DFT results

1. CuNb2 (space group P6_3/mmc): r2SCAN meta-GGA unit cell volume (Z = 2) 95.74 Å³, volume per atom 15.96 Å³
2. Zr2PbBaO6 (space group Amm2): DFT (PBEsol) volume of the unit cell 291.3 Å³, number of formula units Z 2
3. cubic lanthanum(III) hydride: MACE-MPA-0 (machine-learned potential) cell volume V (Z = 4) 172.6 Å³
4. delta-In3Cu7: r2SCAN meta-GGA unit cell volume (Z = 4) 576.0 Å³
5. MgV2O6 (space group C2/m): PET-OMat-S (machine-learned potential) unit cell volume (18 atoms) 248.8 Å³, volume per atom 13.82 Å³
6. Fe3Si2O8 (space group P21/c): r2SCAN meta-GGA unit cell volume 282.4 Å³, number of atoms in the cell 26, volume per atom 10.86 Å³
7. AlGaSrTe4 (space group P4/nbm): r²SCAN+D3(BJ) conventional cell volume (14 atoms) 458.6 Å³
8. YScN2 (space group P3m1): DFT (PBE) unit cell volume (Z = 1) 62.70 Å³